| Crystal | Symmetry | Functional | Remark | Magnetic moment [μB per formula unit] |
|---|---|---|---|---|
| Co2AlO4 | Imma, no. 74 | r2SCAN+U | - | 0.00 |
| CaPtB | P2_13, no. 198 | PBE | - | 0.00 |
| Ca2In2O5 | Pnma, no. 62 | HSE06 | - | 0.00 |
| Ba3NiOs2O9 | P-3m1, no. 164 | r2SCAN+U | - | 0.00 |
| LaCrOS2 | Pnma | r2SCAN | - | 3.0 |
| Hg2P2Se5S | Cc, no. 9 | r2SCAN+rVV10 | - | 0.00 |
| Ti2RuO6 | Cmmm, no. 65 | r2SCAN | - | 0.02 |
| K2MnIn2O6 | C2/m, no. 12 | r2SCAN+U | - | 0.00 |
| Hf3Zr2N4 | C2/m, no. 12 | r2SCAN | - | 0.00 |
| TaMoCo6 | Amm2, no. 38 | PBE | doubtful; another spin order may be lower | 1.83 |
| Ba2Ga3GeH3 | P3m1, no. 156 | r2SCAN | - | 0.00 |
| NaCuTe | P4/nmm | r2SCAN | - | 0.00 |
| NiPtAu2 | R3m, no. 160 | r2SCAN | - | 0.00 |
| HfMoO4(TeO3) | P3, no. 143 | r2SCAN+D4 | - | 0.00 |
| TiCrCo2Si2 | I-42d, no. 122 | r2SCAN | - | 0.00 |
| KSH | P2_1/m, no. 11 | r2SCANh | - | 0.00 |